DFT results

Within r2SCAN+rVV10, ordered Hf₀.₅Zr₀.₅Bi₂ (space group I422) is found to have an unscreened plasma frequency of 2.18 eV, an rms electron group velocity at EF of 4.64 ×10⁵ m/s, an interconnect figure of merit ρλ of 52.1 ×10⁻¹⁶ Ω m², a smallest principal plasma frequency of 1.97 eV, a ħω_p (max) of 2.56 eV and a ρλ product along the best axis of 39.1 ×10⁻¹⁶ Ω m². Within r2SCAN, Ru₅PtGa₆ (space group Immm) is found to have an unscreened plasma frequency of 5.35 eV, an rms electron group velocity at EF of 5.61 ×10⁵ m/s, an interconnect figure of merit ρλ of 11.0 ×10⁻¹⁶ Ω m², a smallest principal plasma frequency of 5.01 eV, a ħω_p (max) of 5.77 eV and a ρλ product along the best axis of 9.95 ×10⁻¹⁶ Ω m². Pt₇GaGe₂Bi₂ (space group I4/mmm) was studied in r2SCAN, where its unscreened plasma frequency equals 4.56 eV, its rms electron group velocity at EF equals 5.58 ×10⁵ m/s, its interconnect figure of merit ρλ equals 14.9 ×10⁻¹⁶ Ω m², its smallest principal plasma frequency equals 2.92 eV, its ħω_p (max) equals 5.18 eV and its ρλ product along the best axis equals 11.9 ×10⁻¹⁶ Ω m². Within r2SCAN+rVV10, LaIn₂Bi₂ (space group Cmcm) is found to have an unscreened plasma frequency of 4.25 eV, an rms electron group velocity at EF of 7.13 ×10⁵ m/s, an interconnect figure of merit ρλ of 21.6 ×10⁻¹⁶ Ω m², a smallest principal plasma frequency of 2.20 eV, a ħω_p (max) of 5.30 eV and a ρλ product along the best axis of 14.6 ×10⁻¹⁶ Ω m². Mg₅Au₂Ga₅ (space group C2/m) was studied in r2SCAN, where its unscreened plasma frequency equals 6.03 eV, its rms electron group velocity at EF equals 9.60 ×10⁵ m/s, its interconnect figure of merit ρλ equals 13.7 ×10⁻¹⁶ Ω m², its smallest principal plasma frequency equals 5.20 eV, its ħω_p (max) equals 6.62 eV and its ρλ product along the best axis equals 11.5 ×10⁻¹⁶ Ω m². Within r2SCAN, Zr2Pd2Al (space group C2/c) is found to have an unscreened plasma frequency of 2.36 eV, an rms electron group velocity at EF of 2.23 ×10⁵ m/s, an interconnect figure of merit ρλ of 21.5 ×10⁻¹⁶ Ω m², a smallest principal plasma frequency of 2.14 eV, a ħω_p (max) of 2.48 eV and a ρλ product along the best axis of 19.1 ×10⁻¹⁶ Ω m². AgZn₆Al₃ (space group P3̄m1) was studied in r2SCAN, where its unscreened plasma frequency equals 8.22 eV, its rms electron group velocity at EF equals 12.3 ×10⁵ m/s, its interconnect figure of merit ρλ equals 9.46 ×10⁻¹⁶ Ω m², its smallest principal plasma frequency equals 7.45 eV, its ħω_p (max) equals 8.57 eV and its ρλ product along the best axis equals 8.88 ×10⁻¹⁶ Ω m². Within r2SCAN, Sr2CaGa2 (space group P4/mbm) is found to have an unscreened plasma frequency of 2.63 eV, an rms electron group velocity at EF of 3.12 ×10⁵ m/s, an interconnect figure of merit ρλ of 24.8 ×10⁻¹⁶ Ω m², a smallest principal plasma frequency of 2.50 eV, a ħω_p (max) of 2.87 eV and a ρλ product along the best axis of 20.5 ×10⁻¹⁶ Ω m².